Computed values

With r2SCAN+rVV10 with HSE06 band edges, we obtain for a Ba2Bi2O5 (100) (P21/c)/Cu2HgSiS4 (010) (Pmn21) heterostructure a valence band offset ΔEv (positive if lower in Cu2HgSiS4) of -1.98 eV and a conduction band offset ΔEc (positive if lower in Cu2HgSiS4) of -0.893 eV.
With r2SCAN+rVV10 with dielectric-dependent hybrid r2SCAN band edges, we obtain for I-42d CdSiAs2(110) on I-42d AgGaS2(110), fit 2 (remark: this method missed its lab check) a valence band offset ΔEv (positive if lower in AgGaS2) of 1.26 eV and a conduction band offset ΔEc (positive if lower in AgGaS2) of 0.15 eV.